Simulation summary

Compound, Space group, Theory, Formation energy from the elements [eV/atom], expt.
MnSO4 (manganous sulfate), "Pmn21, no. 31", r2SCAN+U, -1.84, "MnSO4 (Cmcm): formation enthalpy -254.6 kcal/mol, or -1.8401 eV/atom (298 K, evaluated from literature data)"
Ca5Mg4N6, "P21/c, no. 14", r2SCAN, -0.90, -
HoReB4, "Pbam, no. 55", r2SCAN, -0.67, -
CuMgCrTe3, "R3m, no. 160", r2SCAN+rVV10, -0.48, -